Computed values

When α-Mg2C3 is calculated with DFT (r2SCAN), the band edge's slope at 300 K (valence edge at a fixed lattice) is 0.23 meV/K, the band edge's zero point shift (valence edge at a fixed lattice) is 153 meV and the band edge's shift at 300 K (valence edge at a fixed lattice) is 190 meV. When monoclinic FeF4 [C2/c] is calculated with r2SCAN+U, the magnetisation is 0.00 T and the lead of parallel spins over the best other order is -13 meV per magnetic atom.